## Cu₃Sn [R3̄m, rhombohedral]
DFT-r2SCAN results
energy above hull (E_hull): 89 meV/atom
E_coh per atom: 3.65 eV atom⁻¹
total density of states (TDOS) at EF: 0.26 per eV per atom
band-structure Sommerfeld coefficient γ_band: 2.44 mJ/(mol K²)
density: 8.86 g cm⁻³
SOC-corrected formation energy: 0.092 eV atom⁻¹
measured: Cu3Sn (phase not stated): density = 8.9 g/cm³ (298 K); Cu3Sn (ε): formation enthalpy = -31 kJ/mol, or -0.081 eV/atom (298 K)

## TaAl₃ [P4/mmm, tetragonal]
DFT-PBEsol results
wavenumber of the lowest-lying optical phonon at the Brillouin zone centre (negative if imaginary): 79.85 cm-1
average linear CTE at 300 K: 11.97 10⁻⁶/K
in-plane (⊥ c) coefficient of linear thermal expansion at 300 K: 11.77 10⁻⁶/K
linear expansion coefficient α∥c at 300 K: 12.39 10⁻⁶/K
Grüneisen constant γ at 300 K: 1.749
heat capacity at constant pressure (300 K): 93.88 J/(mol K)
measured: TaAl3 (I4/mmm): linear thermal expansion coefficient = 11.7 10⁻⁶/K

## GdCo₂Ge₂ [I4/mmm, tetragonal]
PBEsol+DMFT results
electronic specific heat coefficient: 9.160 mJ/(mol K²)

## TiWPt₆ [P6̄m2, hexagonal]
PBEsol+DMFT results
electronic specific heat coefficient: 9.320 mJ/(mol K²)

## Sr₃AuI₃ [P2₁/m, monoclinic]
r2SCAN+rVV10 results
energy above hull (E_hull): 33 meV/atom
E_coh per atom: 3.45 eV atom⁻¹
total density of states (TDOS) at EF: 0.13 per eV per atom
band-structure Sommerfeld coefficient γ_band: 2.17 mJ/(mol K²)
density: 5.00 g cm⁻³
SOC-corrected formation energy: -1.450 eV atom⁻¹

## Sc₂Pd₃Al₉ [C2/c, monoclinic]
DFT-r2SCAN results
energy above hull (E_hull): 13 meV/atom
E_coh per atom: 4.45 eV atom⁻¹
total density of states (TDOS) at EF: 0.32 per eV per atom
band-structure Sommerfeld coefficient γ_band: 10.6 mJ/(mol K²)
density: 4.77 g cm⁻³

## glassy Ge₃₆As₂₈Te₂₆S₁₀ (at.%)
r2SCAN+rVV10 results
remark: a learned potential made the glass
phonon entropy at 300 K: 4.81 k_B per atom
zero-point energy: 27.0 meV/atom

## HfMoGa [I4mm, tetragonal]
PBEsol+DMFT results
electronic specific heat coefficient: 9.135 mJ/(mol K²)

## MnFe₃Si₄ [R3, rhombohedral]
PBEsol+DMFT results
electronic specific heat coefficient: 27.664 mJ/(mol K²)

## SrRh₂B₂N [I4/mmm, tetragonal]
PBEsol+DMFT results
electronic specific heat coefficient: 3.450 mJ/(mol K²)

## Cr₃FeCo₄ [I4/mmm, tetragonal]
DFT-r2SCAN results
energy above hull (E_hull): 191 meV/atom
E_coh per atom: 4.12 eV atom⁻¹
total density of states (TDOS) at EF: 0.68 per eV per atom
band-structure Sommerfeld coefficient γ_band: 12.88 mJ/(mol K²)
density: 7.92 g cm⁻³

## AgVP₂Se₆ [P1, triclinic]
r2SCAN+rVV10 results
phonon entropy Sph(50 K): 57 J/(mol K)
phonon entropy Sph(100 K): 141 J/(mol K)
phonon entropy Sph(200 K): 268 J/(mol K)
phonon entropy Sph(298 K): 355 J/(mol K)
phonon entropy Sph(600 K): 521 J/(mol K)
phonon entropy Sph(1000 K): 647 J/(mol K)

## TiTa₂B₆ [P6/mmm, hexagonal]
DFT-r2SCAN results
energy above hull (E_hull): 19 meV/atom
E_coh per atom: 7.27 eV atom⁻¹
total density of states (TDOS) at EF: 0.23 per eV per atom
band-structure Sommerfeld coefficient γ_band: 4.95 mJ/(mol K²)
density: 9.83 g cm⁻³
SOC-corrected formation energy: -0.853 eV atom⁻¹

## La₅YAg₆ [Cmmm, orthorhombic]
DFT-r2SCAN results
energy above hull (E_hull): 12 meV/atom
E_coh per atom: 3.68 eV atom⁻¹
total density of states (TDOS) at EF: 0.77 per eV per atom
band-structure Sommerfeld coefficient γ_band: 21.7 mJ/(mol K²)
density: 7.30 g cm⁻³

## Rb₂Tl₂Te₂Se [C2/m, monoclinic]
r2SCAN+rVV10 results
energy above hull (E_hull): 50 meV/atom
E_coh per atom: 2.74 eV atom⁻¹
total density of states (TDOS) at EF: 0.03 per eV per atom
band-structure Sommerfeld coefficient γ_band: 0.56 mJ/(mol K²)
density: 5.43 g cm⁻³
SOC-corrected formation energy: -0.719 eV atom⁻¹

## Ca₃Ir₂Zn₃ [Cmcm, orthorhombic]
DFT-r2SCAN results
energy above hull (E_hull): 48 meV/atom
E_coh per atom: 3.54 eV atom⁻¹
total density of states (TDOS) at EF: 0.34 per eV per atom
band-structure Sommerfeld coefficient γ_band: 6.48 mJ/(mol K²)
density: 6.84 g cm⁻³
SOC-corrected formation energy: -0.408 eV atom⁻¹

## Y3Mn2N6 [I4/mmm]
DFT-r2SCAN results
energy above hull (E_hull): 104 meV/atom
E_coh per atom: 5.50 eV atom⁻¹
total density of states (TDOS) at EF: 0.25 per eV per atom
band-structure Sommerfeld coefficient γ_band: 6.4 mJ/(mol K²)
density: 5.79 g cm⁻³

## NaVS₂ [R3m, rhombohedral]
DFT-r2SCAN results
phonon entropy Sph(50 K): 6.4 J/(mol K)
phonon entropy Sph(100 K): 29.2 J/(mol K)
phonon entropy Sph(200 K): 76.4 J/(mol K)
phonon entropy Sph(298 K): 110.8 J/(mol K)
phonon entropy Sph(600 K): 177.2 J/(mol K)
phonon entropy Sph(1000 K): 227.6 J/(mol K)

## La₃FeC₃ [Cmcm, orthorhombic]
PBEsol+DMFT results
electronic specific heat coefficient: 14.217 mJ/(mol K²)

## alpha-ThSi2-type LaSi₂
r2SCAN with the coupling to phonons results
Sommerfeld constant from r2SCAN with any spin-orbit coupling correction included: 4.85 mJ/(mol K²)
measured: Sommerfeld coefficient = 6 mJ/(mol K²) (ThSi2 type, polycrystal)

## NaBaFe₄As₄ [Cmmm, orthorhombic]
DFT-r2SCAN results
energy above hull (E_hull): 0.0 meV/atom
E_coh per atom: 3.82 eV atom⁻¹
total density of states (TDOS) at EF: 0.44 per eV per atom
band-structure Sommerfeld coefficient γ_band: 10.3 mJ/(mol K²)
density: 5.50 g cm⁻³

## TbBS₃ [Pna2₁, orthorhombic]
DFT-r2SCAN results
phonon entropy Sph(50 K): 13.5 J/(mol K)
phonon entropy Sph(100 K): 41.5 J/(mol K)
phonon entropy Sph(200 K): 92.0 J/(mol K)
phonon entropy Sph(298 K): 130.0 J/(mol K)
phonon entropy Sph(600 K): 207.5 J/(mol K)
phonon entropy Sph(1000 K): 268.5 J/(mol K)

## Ba2Au4InGe3 [P-4m2]
DFT-r2SCAN results
energy above hull (E_hull): 14 meV/atom
E_coh per atom: 3.74 eV atom⁻¹
total density of states (TDOS) at EF: 0.42 per eV per atom
band-structure Sommerfeld coefficient γ_band: 9.9 mJ/(mol K²)
density: 9.84 g cm⁻³
SOC-corrected formation energy: -0.567 eV atom⁻¹

## (001)-oriented Pd₈GaTe₂ surface [P1̄, triclinic], 12.7 Å thick film
PBEsol+DMFT results
electronic specific heat coefficient: 10.56 mJ/(mol K²)